r2SCAN+U gives Fe6O7F5 (C2) an average vibrational frequency of the iron atoms of 258 1/cm, an average vibrational frequency of the oxygen atoms of 443 1/cm and an average vibrational frequency of the fluorine atoms of 293 1/cm.
r2SCAN shifted to the HSE06 gap+SOC gives AtLiO3 (P6_3) a static index of refraction (electronic only) of 2.27, an optical dielectric constant of 5.15, an index of refraction at 589 nm of 2.39, an optical birefringence (λ → ∞) of 0.210, a birefringence at 589 nm of 0.252 and a ν_d of 13.
r2SCAN+rVV10 shifted to the HSE06 gap predicts that Ba3Se2S (C2/c) has a static index of refraction (electronic only) of 2.16, an optical dielectric constant of 4.66, an index of refraction at 589 nm of 2.28, an optical birefringence (λ → ∞) of 0.001, a birefringence at 589 nm of 0.001 and a ν_d of 12.
r2SCAN predicts that PdSbYb (F-43m) has an ε_2^inter(3 eV) of 12 and an ε_2^inter(5 eV) of 11.
r2SCAN shifted to the HSE06 gap predicts that Ca2O6RhTa (P2_1/c) has a n at 589 nm along the indicatrix axis 18° from the crystallographic c axis of 2.30, a RI at 589 nm (vibration direction 52° from a) of 2.32 and a refractive index n along [010] at λ = 589 nm of 2.34.
r2SCAN+SOC gives FeGaIr2 (P4/mmm) an anisotropy constant K of 10.5 MJ/m³, a magnetic anisotropy energy (MAE) of 3.6 meV per magnetic atom, an anisotropy field B_a of 28 T, a magnetic hardness parameter of 3.88, an upper limit of the energy product of 174 kJ/m³ and a μ₀M_spin of 0.94 T.
HSE06 gives ordered YCuSn0.5Ge0.5 (P3m1) a calculated electronic band gap of 0.00 eV.
r2SCAN predicts that Ba2SrCaRh (P4/mmm) has a bulk modulus B_0 of 20 GPa.
PBEsol gives ordered Cd0.4Zn0.6S0.4Te0.6 (R3m) a lowest zone-centre optic mode frequency (negative when imaginary) of 24.48 1/cm.
PBEsol gives Be3Ge4MgP8 (C2) ((001) biaxial strain, ε = -1.5%) a V/N of 18.0 Å3/atom.
r2SCAN+rVV10 predicts that Cs4Np3PaS12 (Im-3m) has a 5p-projected electron count per Cs site in the occupied bands of 6.0, a centre of gravity of the occupied Cs 5p states with respect to the Fermi energy of -7.48 eV, a 6d-projected electron count per Pa site in the occupied bands of 2.8, a 5f-projected electron count per Pa site in the occupied bands of 1.7, a centre of gravity of the occupied Pa 5f states with respect to the Fermi energy of -1.74 eV and a 6d-projected electron count per Np site in the occupied bands of 2.6.
r2SCAN predicts that Fe3In2La5 (I2_13) has a zz component of the Fe electric-field-gradient tensor in its principal axis system of -5.86 ×10²¹ V/m², a Fe quadrupolar asymmetry parameter η_Q of 0.40, a zz component of the In electric-field-gradient tensor in its principal axis system of 7.10 ×10²¹ V/m², an In quadrupolar asymmetry parameter η_Q of 0.22, a magnitude of the In quadrupole coupling constant of 132 MHz and an In NQR frequency ν_NQR (highest line) of 22.0 MHz.
r2SCAN gives AlCu2SSe2 (Cc) a bare plasma frequency ω_pl of 2.37 eV, a v_F,rms of 2.70 ×10⁵ m/s, a product of electrical resistivity ρ and carrier mean free path λ of 26.0 ×10⁻¹⁶ Ω m², a smallest principal plasma frequency of 2.06 eV, a maximum plasma frequency of 2.71 eV and a ρ_0λ along the best axis of 19.2 ×10⁻¹⁶ Ω m².
r2SCAN predicts that Mg2IrZn2 (C2/c) has a bare plasma frequency ω_pl of 4.23 eV, a v_F,rms of 5.37 ×10⁵ m/s, a product of electrical resistivity ρ and carrier mean free path λ of 16.2 ×10⁻¹⁶ Ω m², a smallest principal plasma frequency of 3.19 eV, a maximum plasma frequency of 4.73 eV and a ρ_0λ along the best axis of 13.4 ×10⁻¹⁶ Ω m².
r2SCAN predicts that Na2RhNpSe4 (P2/m) has an average electron effective mass of 0.68 m_e.
r2SCAN+rVV10 shifted to the HSE06 gap predicts that N2Po3Sr6 (I4/mmm) has a static index of refraction (electronic only) of 2.52, an optical dielectric constant of 6.35, an index of refraction at 589 nm of 2.72, an optical birefringence (λ → ∞) of 0.150, a birefringence at 589 nm of 0.074 and a direct absorption onset at α = 1 μm⁻¹ of 1.48 eV.
r2SCAN predicts that GaAsO4·H2O (C2/c) has a hull distance of 0.0 meV per atom, an atomisation energy per atom of 4.19 eV atom⁻¹ and a ρ of 4.16 g/cm^3.
DD-RSH-CAM gives Mo substituting for Ga (Mo_Ga) in wurtzite GaN (P6_3mc) (remark: further charges may be stable) a no-phonon line energy for electron trapping by the defect in charge state +2 of 2.06 eV, a relaxation energy for electron capture in charge state +2 of 0.66 eV, an average phonon energy for electron capture in charge state +2 of 88 meV, a lower limit on the Huang–Rhys factor for electron capture by a center of charge +2 of 7.5, a classical barrier for electron capture by multiphonon emission at a center of charge +2 of 0.74 eV and a PL peak position for radiative electron capture by the +2 charge state of 1.40 eV.
PBEsol+DMFT at 600 K with a fixed double counting gives Mn24Al5 (I-43m) a proportion of states on the magnetic ions at the poorer edge of the DMFT band gap, defined as 0 if the gap is absent or set by a broad band of 0.00 %.
r2SCAN+D3(BJ)-ATM gives NbO4Sc (C2/m) a ΔH_f of -3.35 eV atom⁻¹.
r2SCAN predicts that AlCr3Mg2S8 (R-3m) (600 K) has a cubic anharmonicity of the forces at classical thermal amplitudes as a percentage of the harmonic term of 23, a percentage of the inverse lifetime of heat-carrying phonons due to four-phonon collisions of 8 and a percentage contribution of tunneling to thermal conductivity of 5.
HSE06 gives AuRbS2SeU (Cmcm) a calculated smallest direct band-gap energy E_g,dir of 2.35 eV.
SevenNet-l3i5+D3(BJ) (machine-learned potential) gives NbPbRh (F-43m) a lowest zone-centre optic mode frequency (negative when imaginary) of 142.4 1/cm.
HSE06 gives the Cu2MgS2Se2Si (113) surface (Fmm2) (Se-terminated, with Si beneath, from the bulk band edges) a surface ionization potential (IP) of 5.95 eV.